Computed values

Calculations on Pd8Sb (I4/mmm) with r2SCAN meta-GGA yield a free-carrier plasma energy without interband screening of 4.92 eV, a minimum unscreened ħω_p over polarizations of 4.83 eV, a plasmonic figure of merit −ε′/ε″ at 633 nm of 0.63, a solar-weighted absorptance of an optically thick sample of 30 %, a fraction of daylight transmitted by a 10-nm-thick film of 25 % and an energy width ΔE of the hyperbolic window of 0.00 eV. Calculations on MgAgSb (F-43m) with r2SCAN+rVV10 yield a free-carrier plasma energy without interband screening of 2.49 eV, a ħω of the lowest plasmon of 0.55 eV, an energy width of the transparent range above the plasmon of 0.03 eV, a solar-weighted absorptance of an optically thick sample of 58 %, a fraction of daylight transmitted by a 10-nm-thick film of 28 % and a ⟨ε2^inter⟩ (800–2500 nm) of 5.7. With r2SCAN meta-GGA, we obtain for Nb6PdPt (I4/mmm) a free-carrier plasma energy without interband screening of 4.39 eV, a minimum unscreened ħω_p over polarizations of 4.23 eV, a ħω of the lowest plasmon of 11.66 eV, a plasmonic figure of merit −ε′/ε″ at 633 nm of 0.22, a solar-weighted absorptance of an optically thick sample of 33 % and a fraction of daylight transmitted by a 10-nm-thick film of 14 %. Calculations on PtCuAuIn (I-4m2) with r2SCAN meta-GGA yield a free-carrier plasma energy without interband screening of 7.26 eV, a minimum unscreened ħω_p over polarizations of 6.43 eV, a plasmonic figure of merit −ε′/ε″ at 633 nm of 0.49, a solar-weighted absorptance of an optically thick sample of 32 %, a fraction of daylight transmitted by a 10-nm-thick film of 35 % and an energy width ΔE of the hyperbolic window of 0.00 eV. With r2SCAN meta-GGA, we obtain for CaPt2In7 (I4/mmm) a free-carrier plasma energy without interband screening of 5.97 eV, a minimum unscreened ħω_p over polarizations of 5.15 eV, a ħω of the lowest plasmon of 12.16 eV, a plasmonic figure of merit −ε′/ε″ at 633 nm of 0.58, a solar-weighted absorptance of an optically thick sample of 25 % and a fraction of daylight transmitted by a 10-nm-thick film of 23 %. Calculations on Mg2RhGe (P63/mmc) with r2SCAN meta-GGA yield a free-carrier plasma energy without interband screening of 5.14 eV, a minimum unscreened ħω_p over polarizations of 1.53 eV, a ħω of the lowest plasmon of 15.60 eV, a plasmonic figure of merit −ε′/ε″ at 633 nm of 0.07 and a solar-weighted absorptance of an optically thick sample of 44 %. Calculations on CaPd2Pt3 (P6/mmm) with r2SCAN meta-GGA yield a free-carrier plasma energy without interband screening of 4.97 eV, a minimum unscreened ħω_p over polarizations of 4.82 eV, a plasmonic figure of merit −ε′/ε″ at 633 nm of 0.56, a solar-weighted absorptance of an optically thick sample of 31 %, a fraction of daylight transmitted by a 10-nm-thick film of 23 % and an energy width ΔE of the hyperbolic window of 0.00 eV. With r2SCAN meta-GGA, we obtain for Hf4PdCuP2 (Pm) a free-carrier plasma energy without interband screening of 3.22 eV, a minimum unscreened ħω_p over polarizations of 2.10 eV, a ħω of the lowest plasmon of 18.34 eV, a solar-weighted absorptance of an optically thick sample of 49 %, a fraction of daylight transmitted by a 10-nm-thick film of 34 % and an energy width ΔE of the hyperbolic window of 0.00 eV. Calculations on Ba3Pd4Sn2 (C2/m) with r2SCAN meta-GGA yield a free-carrier plasma energy without interband screening of 2.68 eV, a minimum unscreened ħω_p over polarizations of 1.75 eV, a ħω of the lowest plasmon of 9.23 eV, a solar-weighted absorptance of an optically thick sample of 51 %, a fraction of daylight transmitted by a 10-nm-thick film of 40 % and an energy width ΔE of the hyperbolic window of 0.00 eV. Calculations on BaRu4Ge4 (I4/m) with r2SCAN meta-GGA yield a free-carrier plasma energy without interband screening of 3.39 eV, a ħω of the lowest plasmon of 13.78 eV, a solar-weighted absorptance of an optically thick sample of 47 %, a fraction of daylight transmitted by a 10-nm-thick film of 26 %, an energy width ΔE of the hyperbolic window of 0.00 eV and a ⟨ε2^inter⟩ (800–2500 nm) of 30. With r2SCAN meta-GGA, we obtain for Mg5Zn6Al (Immm) a free-carrier plasma energy without interband screening of 8.03 eV, a minimum unscreened ħω_p over polarizations of 7.91 eV, a ħω of the lowest plasmon of 12.24 eV, a plasmonic figure of merit −ε′/ε″ at 633 nm of 1.7, a solar-weighted absorptance of an optically thick sample of 13 % and a fraction of daylight transmitted by a 10-nm-thick film of 16 %. With r2SCAN meta-GGA, we obtain for CaMg4In2 (P42/mnm) a free-carrier plasma energy without interband screening of 3.51 eV, a minimum unscreened ħω_p over polarizations of 3.34 eV, a ħω of the lowest plasmon of 11.07 eV, a plasmonic figure of merit −ε′/ε″ at 633 nm of 0.52, a solar-weighted absorptance of an optically thick sample of 29 % and a fraction of daylight transmitted by a 10-nm-thick film of 19 %. Calculations on Y6RhAu5 (Immm) with r2SCAN meta-GGA yield a free-carrier plasma energy without interband screening of 4.77 eV, a minimum unscreened ħω_p over polarizations of 4.24 eV, a ħω of the lowest plasmon of 12.02 eV, a plasmonic figure of merit −ε′/ε″ at 633 nm of 0.51, a solar-weighted absorptance of an optically thick sample of 38 % and a fraction of daylight transmitted by a 10-nm-thick film of 53 %. Calculations on Hf2PdZn (P4/mmm) with r2SCAN meta-GGA yield a free-carrier plasma energy without interband screening of 4.45 eV, a minimum unscreened ħω_p over polarizations of 4.37 eV, a ħω of the lowest plasmon of 14.09 eV, a plasmonic figure of merit −ε′/ε″ at 633 nm of 0.16, a solar-weighted absorptance of an optically thick sample of 41 % and a fraction of daylight transmitted by a 10-nm-thick film of 26 %. With r2SCAN meta-GGA, we obtain for Sr2AgGa7 (P-4m2) a free-carrier plasma energy without interband screening of 4.65 eV, a minimum unscreened ħω_p over polarizations of 3.11 eV, a ħω of the lowest plasmon of 12.77 eV, a solar-weighted absorptance of an optically thick sample of 39 %, a fraction of daylight transmitted by a 10-nm-thick film of 17 % and an energy width ΔE of the hyperbolic window of 0.00 eV. Calculations on RhZn2In (I4/mmm) with r2SCAN meta-GGA yield a free-carrier plasma energy without interband screening of 5.36 eV, a minimum unscreened ħω_p over polarizations of 4.07 eV, a ħω of the lowest plasmon of 14.03 eV, a solar-weighted absorptance of an optically thick sample of 45 %, a fraction of daylight transmitted by a 10-nm-thick film of 24 % and an energy width ΔE of the hyperbolic window of 0.00 eV.